Calculated properties

## CsSnSb in P3m1
PET-OMAD-S (machine-learned potential) results
remark: doubtful: it relaxed to a cell whose proportions differ from the given one's by over 8%
lowest optical phonon at the zone centre (negative if imaginary): 62.05 cm⁻¹